First-principles data

Within r2SCAN, CaAgGa [C2/m] is found to have a states at the Fermi level of 0.38 per eV per atom. α-GaO(OH) (at T = 300 K) was studied in r2SCAN, where its cubic forces at classical thermal displacements percent of harmonic equals 16, its four phonon percent of heat carrying phonons scattering equals 4 and its tunnelling percent of conductivity equals 3. CaAu$_4$As$_2$ [R$\bar{3}$m] was studied in r2SCAN, where its bulk modulus equals 75 GPa. Sc$_3$Pd$_{12}$Bi [P4/mmm] was studied in r2SCAN, where its energy of formation equals -0.72 eV per atom. Within r²SCAN+U, Sr2MnSn2O8 [C2/m] is found to have a vibrational free energy (50 K) of 65 meV/atom, a vibrational free energy (100 K) of 63 meV/atom, a vibrational free energy (200 K) of 54 meV/atom, a vibrational free energy (298 K) of 38 meV/atom, a vibrational free energy (600 K) of -49 meV/atom and a vibrational free energy (1000 K) of -220 meV/atom. A F-on-O antisite defect in SrVO$_2$(SeO$_3$)F [Pbca] (direct coordinates 0.05 0.02 0.37, Wyckoff symbol 8c) was studied in r²SCAN with HSE06 band edges, where its transition level above valence band (+1/0) equals 2.10 eV and its transition level below conduction band (+1/0) equals 2.38 eV. A random alloy of Ga$_{0.745}$Al$_{0.255}$As [F$\bar{4}$3m] was studied in HSE06, where its theoretical band gap equals 1.71 eV. Substitutional Sn on the In site in In$_6$WO$_{12}$ [R$\bar{3}$] (at the chemical potential limit most favorable to the defect) was studied in r²SCAN with HSE06 band edges (remark: further charges may be stable), where its formation energy with Fermi level at valence band top (charge +1) equals -2.92 eV, its formation energy with Fermi level at valence band top (charge 0) equals 0.54 eV and its formation energy with Fermi level at valence band top (charge -1) equals 5.05 eV. As measured, SrS (cubic, Fm-3m) has a density of 3.7 g/cm³ (288 K). SrS [P6$_3$/mmc] was studied in r2SCAN, where its density equals 3.556 g/cm³, its mean distance to the nearest neighbour equals 3.038 Å, its lattice constant a equals 4.191 Å, its lattice constant c equals 7.348 Å and its mean distance from the S site to its 6 nearest neighbours equals 3.038 Å. LiCd$_2$GaTe$_4$ [I$\bar{4}$2m] was studied in r2SCAN, where its volume equals 32.5 Å³ per atom. Within PBEsol, CaGeAs$_2$O$_8$ [C2/m] (remark: without LO-TO splitting) is found to have a top optical phonon of 915 cm⁻¹. The 99Ru Mössbauer spectrum of RuPd$_3$Pt$_{12}$ [P4/mmm] was studied in r2SCAN, where its isomer shift against Ru metal (Ru) equals -0.42 mm/s, its quadrupole coupling (Ru) equals 0.16 mm/s, its field gradient Vzz (Ru) equals 2.10 ×10²¹ V/m² and its field gradient's asymmetry (Ru) equals 0.00.